* BeOs (Pm-3m, #221): r2SCAN density ρ 15.29 g/cm3, decomposition energy (negative if stable) 261 meV per atom, atomization energy per atom 5.97 eV/atom, total density of states (TDOS) at E_F 0.71 per eV per atom
* Ti2HfCN2 (P-3m1, #164): PBEsol electron-phonon resistivity at 300 K 16.3 μΩ·cm
* Bi2Ag3LiO6 (P6322, #182): r2SCAN net magnetization 0.00 Bohr magnetons per atom
* Zr4Ca3BaO12 (R3, #146): r2SCAN formation enthalpy -3.58 eV/atom